Calculated properties

DFT-r2SCAN run on monoclinic Hf₇NiGe₁₆O₄₈ in P2, no. 3 finished: unit cell volume (72 atoms) = 986.4 Å³
PET-OMat-S (machine-learned potential) run on tetragonal SnZr₅Si₂ in I4/mcm, no. 140 finished: conventional cell volume = 654.9 Å³, number of formula units Z = 4, volume per atom = 20.47 Å³
r²SCAN+rVV10 run on Cu2HgRuSe4 in P21 finished: unit cell volume (80 atoms) = 1550 Å³
DFT-PBEsol run on Pt2Si in I4/mmm finished: cell volume (6 atoms) = 85.40 Å³
rVV10 run on trigonal Bi₂Sr₂Te₅ in P3̄m1, no. 164 finished: volume of the conventional unit cell = 343.8 Å³, number of atoms in the cell = 9
optB88-vdW run on HfRh4Zn2Si in P4/mmm finished: volume of the conventional unit cell (8 atoms) = 114.3 Å³, volume per atom = 14.29 Å³
DFT-PBEsol run on hexagonal NiCoRu₂ in P6̄m2, no. 187 finished: cell volume V (Z = 1) = 47.76 Å³, volume per atom = 11.94 Å³
r²SCAN+rVV10 run on BaCa2Pt3 in Cmcm finished: unit cell volume = 591.1 Å³, number of formula units Z = 4
DFT-r2SCAN run on Mg7Se5Te2 in R3m finished: unit cell volume (hexagonal axes, Z = 3) = 1184 Å³
rigid-ion Morse (force field) run on tetragonal BaTiO3 in P4mm (remark: doubtful) finished: volume of the unit cell (5 atoms) = 64.13 Å³
MEAM (force field) run on monoclinic NiFe₂ in C2/m, no. 12 finished: unit cell volume = 139.4 Å³, number of formula units Z = 4
PET-OMat-S (machine-learned potential) run on monoclinic Ta₂LuScO₈ in P2, no. 3 finished: unit cell volume (Z = 1) = 147.6 Å³, volume per atom = 12.30 Å³
DFT-r2SCAN run on YV31C32 in Pm-3m finished: conventional cell volume = 582.4 Å³, number of formula units Z = 1
r²SCAN+SOC run on AgC6 in P6/mmm finished: volume of the unit cell (Z = 1) = 97.40 Å³
OFR2 run on B20 FeGe finished: conventional cell volume = 97.76 Å³, number of formula units Z = 4
DFT-r2SCAN run on cubic SnBaO₃ finished: volume of the unit cell (5 atoms) = 70.50 Å³
DFT-r2SCAN run on Ta2Au2C in R-3m finished: cell volume (hexagonal axes) = 230.6 Å³, number of formula units Z = 3
DFT-PBEsol run on WAlO4 in Cmmm finished: unit cell volume (12 atoms) = 119.5 Å³, volume per atom = 9.957 Å³
DFT-HSE06 run on antiperovskite Mn3InN in Pm-3m finished: conventional cell volume (5 atoms) = 79.08 Å³, volume per atom = 15.82 Å³
PET-OMat-S (machine-learned potential) run on tetragonal FeCeSi in P4/nmm, no. 129 finished: cell volume (Z = 2) = 108.5 Å³, volume per atom = 18.08 Å³
r²SCAN+rVV10 run on tetragonal WCoSr₂O₆ (remark: not the ground state) finished: unit-cell volume = 244.4 Å³, number of formula units Z = 2
TM run on Ti7VC4 in R3m finished: unit cell volume (hexagonal axes, Z = 3) = 464.8 Å³, volume per atom = 12.91 Å³
DFT-r2SCAN run on hexagonal Sn₂GaPd₆ in P6̄2m, no. 189 finished: unit cell volume = 146.9 Å³, number of atoms in the cell = 9, volume per atom = 16.32 Å³
DFT-PBEsol run on trigonal Zn₂MgN₂ in P3̄m1, no. 164 finished: unit-cell volume (5 atoms) = 54.04 Å³, volume per atom = 10.81 Å³